Simulation summary

- cubic Nb2Ta (space group No. 227): PBEsol room-temperature resistivity 25 micro-ohm cm
- tetragonal Nb2Te (space group No. 129): r2SCAN room-temperature resistivity 176 micro-ohm cm
- hexagonal BeNb2BP (space group No. 187): PBEsol room-temperature resistivity 28 micro-ohm cm
- La2Cu2I (space group P63/mmc): r2SCAN room-temperature resistivity 91 micro-ohm cm
- Pt: r2SCAN room-temperature resistivity 10 micro-ohm cm; vs experimental value: resistivity = 10.6 μΩ cm (face-centered cubic)
- tetragonal Al5MoTi2 (space group No. 123): PBEsol room-temperature resistivity 43 micro-ohm cm
- tetragonal Pd2NaSi2 (space group No. 139): PBEsol room-temperature resistivity 16 micro-ohm cm
- trigonal NbTiB (space group No. 156), at the lattice parameters of TiNbC: PBEsol room-temperature resistivity 34 micro-ohm cm
- tetragonal AlFe4VTi2 (space group No. 123): PBEsol room-temperature resistivity 18 micro-ohm cm
- L12 Al3Sc: PBEsol room-temperature resistivity 6 micro-ohm cm
- Au, +3% (110) biaxial strain, out-of-plane dimension fixed: PBEsol room-temperature resistivity 4 micro-ohm cm; vs experimental value: unstrained Au (Fm-3m): resistivity = 2.4 μΩ cm (300 K)
- NaCl-type LaS, (001) biaxial strain, ε = +1%: PBEsol room-temperature resistivity 15 micro-ohm cm; vs experimental value: unstrained LaS (cubic, Fm-3m): resistivity = 25 μΩ cm
- NbMo3 (space group P2/m): PBEsol room-temperature resistivity 5 micro-ohm cm
- ε-HfH2 (space group No. 139): r2SCAN room-temperature resistivity 13 micro-ohm cm
- CaF2-type CoSi2, under 10 GPa: r2SCAN room-temperature resistivity 8 micro-ohm cm; vs experimental value: CoSi2 (fluorite, Fm-3m) at ambient pressure: resistivity = 15 μΩ cm (298 K, approximate)
- tetragonal ThHS (space group No. 129): PBEsol room-temperature resistivity 28 micro-ohm cm
- tetragonal PdHf2 (space group No. 139), at the lattice parameters of Hf2Cu: PBEsol room-temperature resistivity 20 micro-ohm cm
- rhombohedral Al2W3Ta3 (space group No. 155): PBEsol (remark: doubtful) room-temperature resistivity 127 micro-ohm cm
- bcc Na, under +6.75% shear between [110] and [001]: r2SCAN room-temperature resistivity 3 micro-ohm cm; vs experimental value: unstrained Na (bcc, Im-3m): resistivity = 4.2 μΩ cm (273 K)
- white tin (Sn), (001) biaxial strain, ε = +1.5%: PBEsol room-temperature resistivity 10 micro-ohm cm; vs experimental value: unstrained Sn (I41/amd): resistivity = 12 μΩ cm (293 K)
- tetragonal AlTcZr2 (space group No. 123): r2SCAN room-temperature resistivity 23 micro-ohm cm
- LaIr2 (space group Fd-3m): PBEsol room-temperature resistivity 53 micro-ohm cm
- trigonal Zr2TiN3 (space group No. 164): r2SCAN room-temperature resistivity 22 micro-ohm cm
- La3RhIn5 (space group P-62m): PBEsol room-temperature resistivity 84 micro-ohm cm